First-principles data

At the HISS level, TaSi2 (tantalum silicide) [Fddd, #70] shows a unit cell volume (24 atoms) of 345.5 Å³.
According to MACE-MPA-0 (machine-learned potential), intermetallic Ru2NiAl4 [R-3m, #166] has a unit cell volume (hexagonal axes, Z = 3) of 302.0 Å³ and a volume per atom of 14.38 Å³.